* NbSe5 (C2/m): rev-vdW-DF2 volume of the conventional unit cell 562.8 Å³, number of atoms in the cell 24